Computed values

| Formula | Symmetry | Case | Functional | Remark | Result | experimental value |
|---|---|---|---|---|---|---|
| Y3Rh2Sb3 | I4/mmm | - | r2SCAN | - | G 40 GPa; Young's modulus 102 GPa | - |
| ScPt$_2$Zn | P4/mmm, No. 123 | - | r2SCAN | metallic, and in good metals electrons carry most of the heat | K/G 3.03; compressional wave velocity 4.31 km s⁻¹; transverse sound velocity 2.06 km s⁻¹; average speed of sound 2.32 km s⁻¹; Debye temperature θ$_D$ 275 K; minimum lattice thermal conductivity κ$_{min}$ 0.74 W m⁻¹ K⁻¹ | - |
| beta-Ga$_2$O$_3$ | C2/m, No. 12 | Li$_{Ga}$–Hf$_{Ga}$ pair | HSE06 | - | complex binding energy (> 0 is attractive) for Fermi level at the host's own trapped hole's level -0.17 eV; complex binding energy (> 0 is attractive) for E$_F$ at midgap 1.17 eV; complex binding energy (> 0 is attractive) for E$_F$ at the CBM 1.17 eV; complex binding energy (> 0 is attractive) for neutral pair from neutral constituents 3.55 eV | - |
| Fe6SiGe2 | P-62m | - | PBEsol | - | formation energy -0.23 eV atom⁻¹ | - |
| SrCrO$_4$ | I4$_1$/amd, No. 141 | - | PBEsol | - | elastic tensor component C$_{33}$ 177.5 GPa; elastic tensor component C$_{44}$ 24.42 GPa; Poisson's ratio (Voigt–Reuss–Hill average) 0.355; longitudinal sound speed in the polycrystalline material 5.060 km s⁻¹; polycrystalline shear wave velocity 2.396 km s⁻¹; θ$_D$ from elastic constants 323.4 K | - |
| Ca$_3$ZnGa$_2$ | Cmmm, No. 65 | - | r2SCAN | - | EFG V$_{zz}$ (Zn) -0.91 ×10²¹ V/m²; electric field gradient asymmetry η at the zinc nucleus 0.04; magnitude of the Zn quadrupole coupling constant 2.69 MHz; position of the highest-frequency peak in the zinc NQR spectrum 0.808 MHz; EFG V$_{zz}$ (Ga) 0.85 ×10²¹ V/m²; electric field gradient asymmetry η at the gallium nucleus 0.23 | - |
| LiCd$_2$CrF$_8$ | Cmmm, No. 65 | - | r2SCAN+U | - | T$_{Curie}$ 0.67 K; magnetic transition temperature from mean-field theory (MFT) 1.8 K; Curie-Weiss temperature θ$_{CW}$ 1.8 K; width of the magnon spectrum 0.78 meV; spin-wave stiffness constant D 0.29 meV Å²; exchange stiffness coefficient 0.00 pJ/m | - |
| Li3Ti4PdPt3In3Sn | R3m | - | r2SCAN+rVV10 | - | G 63 GPa; Young's modulus 164 GPa | - |
| C$_8$H$_{15}$FN$_6$O$_4$S | P$\bar{1}$, No. 2 | - | r2SCAN + spin-orbit coupling | - | r2SCAN+SOC band gap 3.63 eV | - |
| Y$_4$AlSeS$_2$ | P2/m, No. 10 | - | r2SCAN | - | imaginary dielectric function ε$_2$ (interband only) at 3 eV 6.3; imaginary dielectric function ε$_2$ (interband only) at 5 eV 5.4 | - |
| C$_{12}$H$_{12}$Cl$_2$CuN$_4$O$_{10}$ | P$\bar{1}$, No. 2 | - | r2SCAN+rVV10 shifted to the HSE06 gap | - | long-wavelength limit of the optical refractive index n$_∞$ 1.69; optical dielectric constant 2.86; index of refraction n for 589 nm light 1.72; birefringence Δn at long wavelengths 0.288; birefringence (λ = 589 nm) 0.313; Abbe number V$_d$ 34 | - |
| Ca$_2$GaPbN | P2$_1$/m, No. 11 | - | r2SCANh | - | formation energy -0.75 eV atom⁻¹ | - |
| KOsF$_6$ | R$\bar{3}$, No. 148 | - | r2SCAN + spin-orbit coupling | - | MCA constant -8.72 MJ/m³; magnetocrystalline anisotropy energy -6.4 meV per magnetic atom | - |
| CaAgAl$_3$ | I4mm, No. 107 | - | r2SCAN | metallic, and in good metals electrons carry most of the heat | K/G 2.09; compressional wave velocity 5.53 km s⁻¹; transverse sound velocity 2.99 km s⁻¹; average speed of sound 3.34 km s⁻¹; Debye temperature θ$_D$ 363 K; minimum lattice thermal conductivity κ$_{min}$ 0.86 W m⁻¹ K⁻¹ | - |
| beta-Si3N4 | P63/m | - | r2SCAN | - | ε$_s$ 7.7 | static permittivity = 7.9 (β, ceramic, 298 K) |
| FePd$_4$Au | Pmmm, No. 47 | - | AM05 | - | net spin moment 0.69 μ_B/atom | - |
| CdSiN$_2$ | I$\bar{4}$2d, No. 122 | - | r2SCAN | - | powder d$_{eff}$ 3.31 pm/V; largest nonlinear optical coefficient d with fundamental and second harmonic polarised in the same direction 4.52 pm/V; Miller coefficient 0.040 pm/V | - |
| Ni$_2$RhGa$_3$ | P4/mmm, No. 123 | - | r2SCAN | - | density of electronic states at ε$_F$ 0.34 per eV per atom | - |
| RbMgCd$_3$Sb$_3$ | Pmm2, No. 25 | - | r2SCAN+rVV10 shifted to the HSE06 gap | - | long-wavelength limit of the optical refractive index n$_∞$ 3.48; optical dielectric constant 12.1; index of refraction n for 589 nm light 4.52; birefringence Δn at long wavelengths 0.133; birefringence (λ = 589 nm) 0.192; lowest photon energy with direct absorption coefficient α$_{dir}$ ≥ 1 μm⁻¹ 1.37 eV | - |
| LaCo$_2$Ga$_2$ | P4/nmm, No. 129 | - | r2SCAN | - | Curie-Weiss temperature θ$_{CW}$ -346 K | - |
| VNiRuGe | I$\bar{4}$m2, No. 119 | - | r2SCAN + spin-orbit coupling | - | magnetic polarization J (spin only) 0.22 T | - |
| BaSr$_2$Y$_6$O$_{12}$ | P$\bar{6}$, No. 174 | - | r2SCAN | - | average Ba vibrational frequency ω$_{av}$ 86 1/cm; average Sr vibrational frequency ω$_{av}$ 149 1/cm; average Y vibrational frequency ω$_{av}$ 194 1/cm; average O vibrational frequency ω$_{av}$ 366 1/cm | - |
| Zr$_3$GaC | Cmcm, No. 63 | - | r2SCAN | - | bulk modulus B 140 GPa | - |
| orthorhombic PbHfO$_3$ | Pbam, No. 55 | - | r2SCAN+rVV10 | - | isotropic shear modulus 81.3 GPa; polycrystalline Young's modulus E 205 GPa; ν (polycrystalline) 0.262; elastic tensor component C$_{11}$ 217 GPa; elastic tensor component C$_{12}$ 98.1 GPa; elastic tensor component C$_{13}$ 68.6 GPa | - |